Calculated properties

Calculations on CoPt$_6$Ni in P4/mmm, No. 123 with HISS yield a calculated VBM–CBM gap of 0.0 eV.

Calculations on Zr$_3$Pd$_4$ in R$\bar{3}$, No. 148 with r²SCAN (remark: without LO-TO splitting) yield a top zone-centre optical mode of 198 1/cm.

With r2SCAN+rVV10, we obtain for Ba$_2$Eu$_2$Sb$_2$O in I4/mmm, No. 139 a Ba 5d partial density of states at the Fermi level per eV per Ba atom of 0.030, a Eu 5d partial density of states at the Fermi level per eV per Eu atom of 0.026, a Eu 4f partial density of states at the Fermi level per eV per Eu atom of 0.27, a Sb 5s partial density of states at the Fermi level per eV per Sb atom of 0.00, a Sb 5p partial density of states at the Fermi level per eV per Sb atom of 0.005 and an O 2p partial density of states at the Fermi level per eV per O atom of 0.010.

With HSE, we obtain for ZrNi2Si2 in I4/mmm a calculated VBM–CBM gap of 0.0 eV.

Calculations on Cu$_4$Zn$_2$Si$_2$Te$_7$Se in P1, No. 1 with PET-OMAD-S (machine-learned potential) yield a speed of sound (shear waves, polycrystal) of 2.042 km s⁻¹ and an elastic-constant Debye temperature T$_D$ of 231.3 K.

With r²SCAN, we obtain for Ca$_6$Sn$_2$NF in I4/mmm, No. 139 a cell parameter a of 6.916 Å and a lattice constant c of 9.780 Å.

Calculations on Ge$_2$ON$_2$ (110)/NaNO$_3$ (10$\bar{1}$4), fit 2 with r2SCAN+rVV10 yield a work of separation per unit area of 0.880 J m⁻², a shortest film–substrate distance of 1.92 Å and a dipole-induced potential shift at the interface of 0.896 eV.

With r²SCAN, we obtain for a neutral Sb vacancy in La4FeSb2S10 in Pbcm (site 4d at 0.04 0.96 0.25, Sb-rich) a formation energy before relaxation of 2.28 eV and a variation of the total magnetic moment of 0.8 μ_B.